Calculated properties

Formula & Symmetry & Theory & Result \\
\hline
Mg6Ni2In & Immm & r2SCAN meta-GGA & (ρλ)_max (worst transport axis) 19.2 ×10⁻¹⁶ Ω m² \\
Ca3AgAu2 & P4/mmm & r2SCAN meta-GGA & (ρλ)_max (worst transport axis) 10.4 ×10⁻¹⁶ Ω m² \\
Ac3MnRe2N8 & P-3m1 & r2SCAN meta-GGA & (ρλ)_max (worst transport axis) 72.3 ×10⁻¹⁶ Ω m²; spin polarisation of the current -100 % \\
La2Ni4Sb3As & P-4m2 & r2SCAN meta-GGA & (ρλ)_max (worst transport axis) 43.7 ×10⁻¹⁶ Ω m² \\
Pd2GaSb & P21/c & r2SCAN meta-GGA & (ρλ)_max (worst transport axis) 30.6 ×10⁻¹⁶ Ω m² \\
La2AuGe & P21/m & r2SCAN meta-GGA & (ρλ)_max (worst transport axis) 47.2 ×10⁻¹⁶ Ω m²; spin polarisation of the current 8 % \\
Y2Pt2Ga & C2/c & r2SCAN meta-GGA & (ρλ)_max (worst transport axis) 26.8 ×10⁻¹⁶ Ω m² \\
ZrNbAl & I4/mmm & r2SCAN meta-GGA & (ρλ)_max (worst transport axis) 11.9 ×10⁻¹⁶ Ω m² \\